compound  space group  theory  unit-cell volume [Å³]  number of formula units Z
GaBP₂  Cm, no. 8  GGA-PBEsol  247.3  4